orthorhombic LiMn2O4 (lithium manganate) [Imma] / r²SCAN+U+rVV10 / cell volume V (Z = 4) 279.2 Å³ / volume per atom 9.970 Å³
monoclinic Co2O3 (cobaltic oxide) [C2/m] / r²SCAN+U+rVV10 / cell volume V 104.2 Å³ / number of atoms in the cell 10
triclinic Ba1 Cl2 Ga2 Ge2 Mg3 O10 [P-1] / HSE06 / cell volume V 279.2 Å³ / number of formula units Z 1 / volume per atom 13.96 Å³
MnFeO(BO3) [Pnma] / r²SCAN+U / cell volume V 285.0 Å³ / number of atoms in the cell 28
rhombohedral Al1 As1 S1 Zn1 [R3m] / r²SCAN / cell volume V (hexagonal axes) 255.1 Å³ / number of atoms in the cell 12
orthorhombic Hf1 N2 Sn1 [Ima2] / PET-OMAD-S (machine-learned potential) / cell volume V 265.7 Å³ / number of atoms in the cell 16 / volume per atom 16.61 Å³
TiNbRu4 [F-43m] / MACE-MPA-0 (machine-learned potential) / cell volume V 371.5 Å³ / number of formula units Z 4 / volume per atom 15.48 Å³
rhombohedral Al2 As3 In3 P2 [R3m] / MACE-MPA-0 (machine-learned potential) / cell volume V (hexagonal axes, 30 atoms) 773.6 Å³ / volume per atom 25.79 Å³